DFT results

DFT (r2SCAN) predicts that Ti₄FeC₃ (titanium iron carbide) (space group Pmma, no. 51) (remark: the magnetic order is undecided) has a magnetic moment per formula unit of 1.40 μB.
DFT-PBEsol gives Fe₅Cu₄Pt intermetallic (space group P4/mmm, no. 123) (remark: another spin order may be lower) a magnetic moment per formula unit of 13.48 μB.
DFT-PBE predicts that NiPd intermetallic (space group R3̄m, no. 166) has a magnetic moment per formula unit of 1.07 μB.
DFT (r2SCAN) predicts that CrMoO₄ (chromium molybdenum oxide) (space group I4₁md, no. 109) has a magnetic moment per formula unit of 4.00 μB.
r2SCAN+rVV10 gives B₂BaSe₆ (space group Cmce, no. 64) a magnetic moment per formula unit of 0.00 μB.
hybrid DFT (HSE06) gives Gd4SnPTe2 (space group P2/m) (remark: another spin order may be lower) a magnetic moment per formula unit of 28.33 μB.
DFT-PBE gives NbMn₂Al intermetallic (space group Fm3̄m, no. 225) a magnetic moment per formula unit of 2.00 μB.
DFT (r2SCAN) predicts that KS₆Sb₃ (space group C2/c, no. 15) has a magnetic moment per formula unit of 0.00 μB.
DFT-PBEsol predicts that orthoferrite ytterbium ferrite (space group Pnma, no. 62) has a magnetic moment per formula unit of 3.47 μB.
r2SCAN+rVV10 predicts that GePb₂S₄ (space group P2₁/c, no. 14) has a magnetic moment per formula unit of 0.00 μB.
DFT (r2SCAN) predicts that SrBiHfO₄ (strontium bismuth hafnium oxide) (space group I4mm, no. 107) has a magnetic moment per formula unit of 0.00 μB.
DFT (r2SCAN) gives MnGa2S4 (space group R3m) (remark: another spin order may be lower) a magnetic moment per formula unit of 4.56 μB.
DFT (r2SCAN) gives Ba2Cu5O10 (space group P2/m) a magnetic moment per formula unit of 1.00 μB.
r2SCAN+U predicts that NaCoTaO₄ (sodium cobalt tantalum oxide) (space group P4₁22, no. 91) has a magnetic moment per formula unit of 0.00 μB.
DFT (r2SCAN) gives CsRbPa₂Se₆ (cesium rubidium protactinium selenide) (space group Fm3̄m, no. 225) a magnetic moment per formula unit of 0.00 μB.
r2SCAN+U predicts that B₆Ba₆MnO₁₈Y (space group P1̄, no. 2) (remark: the magnetic order is undecided) has a magnetic moment per formula unit of 4.00 μB.
r2SCANh predicts that GaO₃Si (space group P3̄1m, no. 162) has a magnetic moment per formula unit of 0.00 μB.
DFT (r2SCAN) gives Cs2PtAu2 (space group I4/mmm) a magnetic moment per formula unit of 0.00 μB.
DFT (r2SCAN) gives Ti₄RuBi₂ intermetallic (space group I4/mcm, no. 140) a magnetic moment per formula unit of 2.00 μB.
DFT (r2SCAN) predicts that niobium phosphide (space group I4₁md, no. 109) has a magnetic moment per formula unit of 0.00 μB.
DFT (r2SCAN) gives Ni₃P₁₂Si (space group R3̄, no. 148) a magnetic moment per formula unit of 0.00 μB.
DFT (r2SCAN) gives CaDySi (calcium dysprosium silicide) (space group Pnma, no. 62) (remark: 4f moments left out; the magnetic order is undecided) a magnetic moment per formula unit of 1.0 μB.
DFT (r2SCAN) predicts that MoNi₄P (molybdenum nickel phosphide) (space group P2₁/m, no. 11) (remark: the magnetic order is undecided) has a magnetic moment per formula unit of 1.34 μB.
PBEsol+SOC predicts that Fe₃Pt₁₂Cu intermetallic (space group P4/mmm, no. 123) (remark: not the ground state) has a magnetic moment per formula unit of 12.36 μB.